WO3 (P6/mmm) by TM -> volume of the unit cell (Z = 1) 43.34 Å³
InAuSc2 (P4/mmm) by r2SCAN+SOC -> volume of the unit cell (4 atoms) 83.55 Å³, volume per atom 20.89 Å³
ZrNbHg6 (Amm2) by PET-MAD-S 1.6 (machine-learned potential) -> cell volume 994.6 Å³, number of atoms in the cell 48
GaSc3N4 (C2/m) by PBEsol -> unit-cell volume (16 atoms) 172.2 Å³
Cr2YNaO8 (I-4m2) by r2SCAN -> volume of the conventional unit cell (24 atoms) 315.8 Å³
Gd3Al2P4 (C2/c) by PBE+U -> cell volume V (36 atoms) 771.1 Å³, volume per atom 21.42 Å³
CdGeTeO6 (P312) by MACE-MPA-0 (machine-learned potential) -> unit-cell volume 112.6 Å³, number of atoms in the cell 9
Zn3CdS4 (P-43m) by PBE -> unit cell volume 172.5 Å³, number of formula units Z 1
diplatinum silicide (P-62m) by PBEsol -> conventional cell volume (9 atoms) 129.3 Å³
SnGaO2 (R-3m) by SevenNet-0 (machine-learned potential) -> cell volume (hexagonal axes) 167.2 Å³, number of formula units Z 3
Al3In2As3P2 (Imm2) by CHGNet 0.3.0 (machine-learned potential) -> conventional cell volume 492.7 Å³, number of formula units Z 2, volume per atom 24.63 Å³
Y2GaBSb4 (Pm) by PBEsol -> cell volume (8 atoms) 209.5 Å³, volume per atom 26.19 Å³
cadmium diarsenide (P-3m1) by MACE-MPA-0 (machine-learned potential) -> unit-cell volume 70.01 Å³, number of formula units Z 1, volume per atom 23.34 Å³
Cd3BeS4 (P-43m) by PBEsol -> unit cell volume 172.5 Å³, number of formula units Z 1, volume per atom 21.56 Å³
MoBa2O4 (Immm) by r2SCAN+U -> volume of the conventional unit cell 221.3 Å³, number of atoms in the cell 14
AlNiMoTa (F-43m) by r2SCAN -> volume of the unit cell (Z = 4) 234.4 Å³, volume per atom 14.65 Å³
BaSrTi2O6 (Amm2) by SevenNet-l3i5 (machine-learned potential) -> cell volume V 258.5 Å³, number of atoms in the cell 20
InMgCaNaBr6 (R3) by MACE-MPA-0 (machine-learned potential) -> cell volume V (hexagonal axes, 30 atoms) 958.9 Å³
3R-silver indium oxide by HSE06 -> unit cell volume (hexagonal axes) 178.3 Å³, number of formula units Z 3, volume per atom 14.86 Å³
LaSb3Se6 (Pmc21) by r2SCAN+D4 -> unit cell volume (Z = 2) 562.8 Å³
In4Sc (Cmmm) by r2SCAN -> conventional cell volume 467.0 Å³, number of formula units Z 4
SnBa15Te8O40 (P1) by r2SCANh -> unit-cell volume (64 atoms) 1005 Å³
Ca2PI (R-3m) by r2SCAN+rVV10 -> cell volume V (hexagonal axes, 12 atoms) 350.5 Å³, volume per atom 29.21 Å³
ZnMgNI (R3m) by PBE+D3 -> unit cell volume (hexagonal axes, 12 atoms) 203.4 Å³
Cd3Be2S4Te (R3m) by HSE06 -> volume of the unit cell (hexagonal axes) 675.6 Å³, number of formula units Z 3
ZnMgO2 (Cm) by PET-OMat-S (machine-learned potential) -> unit cell volume (16 atoms) 196.9 Å³
TiZnCu2Se4 (I-42m) by PBE -> cell volume (Z = 2) 365.9 Å³, volume per atom 22.87 Å³
MgZnSe2 (P-4m2) by PET-MAD-S 1.6 (machine-learned potential) -> cell volume 97.89 Å³, number of formula units Z 1
CoSn-type PbRh by r2SCAN+D4 -> conventional cell volume 124.4 Å³, number of formula units Z 3
Co3ZrSi2 (P6/mmm) by AM05 -> unit cell volume (6 atoms) 74.52 Å³, volume per atom 12.42 Å³
gallium phosphide (P-6m2) by GFN1-xTB (tight binding) -> conventional cell volume 39.01 Å³, number of atoms in the cell 2
In3Pt2PdU3 (P-6) by MACE-MPA-0 (machine-learned potential) -> volume of the unit cell 197.1 Å³, number of atoms in the cell 9